[r2SCAN+U] CsAgNiF6 in Imma: conventional cell volume = 589.3 Å³, number of atoms in the cell = 36
[SevenNet-l3i5 (machine-learned potential)] PbFCl-type LaSeF in P4/nmm: conventional cell volume (Z = 2) = 124.9 Å³, volume per atom = 20.82 Å³
[DFT (r2SCAN)] CaTlIn in P6_3mc: conventional cell volume (Z = 2) = 166.7 Å³
[DFT (r2SCAN)] FeGaAl in Cm: conventional cell volume (12 atoms) = 158.3 Å³
[DFT (r2SCAN)] cesium silver antimony chloride double perovskite in Fm-3m: conventional cell volume = 1228 Å³, number of formula units Z = 4, volume per atom = 30.71 Å³
[DFT (r2SCAN)] Ga2AlAsS3 in Cm: conventional cell volume = 315.5 Å³, number of formula units Z = 2
[optB86b-vdW] orthorhombic yttrium barium copper oxide: conventional cell volume = 172.1 Å³, number of formula units Z = 1, volume per atom = 13.24 Å³
[SevenNet-0 (machine-learned potential)] RbNaCdO2 in C2/c: conventional cell volume = 377.4 Å³, number of formula units Z = 4, volume per atom = 18.87 Å³
[PET-OMat-S (machine-learned potential)] scheelite SrWO4 in I41/a: conventional cell volume = 367.9 Å³, number of atoms in the cell = 24
[rVV10] beryllium telluride in P-3m1: conventional cell volume (4 atoms) = 95.42 Å³, volume per atom = 23.85 Å³
[rev-vdW-DF2] bismuth monochloride in C2/m: conventional cell volume (16 atoms) = 501.1 Å³
[r2SCAN+U+rVV10] VSbO5 in P2_1/c: conventional cell volume (Z = 4) = 301.3 Å³, volume per atom = 10.76 Å³
[r2SCAN+rVV10] C10H10Br2CdN2 in Pnnm: conventional cell volume (50 atoms) = 602.0 Å³, volume per atom = 12.04 Å³
[DFT (LDA)] CaSn2O3 in Pnma: conventional cell volume (Z = 4) = 414.9 Å³, volume per atom = 17.29 Å³
[DFT-PBE] NaMgCo6Si4 in Imm2: conventional cell volume = 315.6 Å³, number of formula units Z = 2, volume per atom = 13.15 Å³
[MACE-MPA-0 (machine-learned potential)] KSr2BiO5 in Immm: conventional cell volume = 318.3 Å³, number of atoms in the cell = 18, volume per atom = 17.69 Å³
[MS-B86bl] Ag2SiSTe2 in Cmc2_1: conventional cell volume (24 atoms) = 648.0 Å³
[DFT-PBEsol] TaNbPtCo3 in R3m: conventional cell volume (hexagonal axes) = 238.9 Å³, number of atoms in the cell = 18, volume per atom = 13.27 Å³
[PET-MAD-S 1.6 (machine-learned potential)] Zr2Ag3 in P4/nmm: conventional cell volume = 193.7 Å³, number of formula units Z = 2
[DFT (r2SCAN)] fluorite-type copper dialuminide in Fm-3m: conventional cell volume = 188.5 Å³, number of formula units Z = 4
[DFT-PBE] SiC in Amm2: conventional cell volume (Z = 8) = 177.1 Å³
[DFT-PBEsol] MgTi3Ni4 in R-3m: conventional cell volume (hexagonal axes) = 318.7 Å³, number of formula units Z = 3
[DFT-PBEsol] rubidium hexachloroplumbate in Fm-3m: conventional cell volume (36 atoms) = 1053 Å³, volume per atom = 29.25 Å³
[DFT (r2SCAN)] Sr7In3O2 in Cmmm: conventional cell volume (24 atoms) = 685.2 Å³
[DFT-PBEsol] La2Sb4O8BrCl in I4/mmm: conventional cell volume = 529.0 Å³, number of formula units Z = 2
[DFT-PBEsol] Fe4CoPd2Ni in P4/mmm: conventional cell volume (8 atoms) = 96.10 Å³
[TM] Ca2ZnNSb in P4/mmm: conventional cell volume = 99.04 Å³, number of formula units Z = 1
[PBE+U] rhodochrosite (manganese carbonate) in R-3c: conventional cell volume (hexagonal axes, Z = 6) = 322.2 Å³, volume per atom = 10.74 Å³
[PET-MAD-S 1.6+D3(BJ) (machine-learned potential)] silica in I-42d: conventional cell volume (Z = 4) = 175.3 Å³
[DFT (LDA)] BaMn2Ge2 in I4/mmm: conventional cell volume (10 atoms) = 195.0 Å³, volume per atom = 19.50 Å³
[DFT-PBE] PbSn in I-4m2: conventional cell volume (Z = 2) = 124.0 Å³, volume per atom = 30.99 Å³
[HISS] MnCo2Ga3 in P4/mmm (remark: doubtful): conventional cell volume (6 atoms) = 86.25 Å³